DFT results

crystal & symmetry & method & result \\
\hline
potassium magnesium carbonate & R$\bar{3}$m, no. 166 & r2SCAN meta-GGA & conventional cell volume (hexagonal axes, Z = 3) 395.3 Å³ \\
Ba$_3$Bi$_2$NbO$_9$ & C2/m, no. 12 & r2SCAN+rVV10 & conventional cell volume 955.2 Å³; number of formula units Z 4 \\
barium monosilicide & Cmcm, no. 63 & PBE+D3 & conventional cell volume (Z = 4) 245.9 Å³; volume per atom 30.74 Å³ \\
Sn$_2$Ge$_3$C$_7$ & P3m1, no. 156 & rSCAN & conventional cell volume 154.8 Å³; number of formula units Z 1 \\
TiNiCuAl & P$\bar{6}$m2, no. 187 & DFT (PBEsol) & conventional cell volume 106.4 Å³; number of formula units Z 2; volume per atom 13.30 Å³ \\
Sc$_6$AlGaN$_2$ & Fm$\bar{3}$m, no. 225 & DFT (PBEsol) & conventional cell volume (40 atoms) 660.1 Å³ \\
Cu$_3$W$_2$Re$_2$O$_{12}$ & C2/m, no. 12 & r2SCAN meta-GGA & conventional cell volume (38 atoms) 412.7 Å³; volume per atom 10.86 Å³ \\
Li$_4$CoIrO$_6$ & C2, no. 5 & r2SCAN+U & conventional cell volume (24 atoms) 206.6 Å³ \\
C$_{23}$H$_{14}$O$_3$ & P$\bar{1}$, no. 2 & r2SCAN+rVV10 & conventional cell volume (Z = 2) 790.4 Å³; volume per atom 9.880 Å³ \\
Ta$_5$W$_2$C$_7$ & R$\bar{3}$m, no. 166 & PET-OMAD-S (machine-learned potential) & conventional cell volume (hexagonal axes) 451.5 Å³; number of atoms in the cell 42; volume per atom 10.75 Å³ \\
Cu$_3$F$_2$Br$_4$ & I4/mmm, no. 139 & DFT (PBE) & conventional cell volume 421.6 Å³; number of formula units Z 2 \\
Li$_2$AgCd & Fm$\bar{3}$m, no. 225 & r2SCAN meta-GGA & conventional cell volume (16 atoms) 264.6 Å³ \\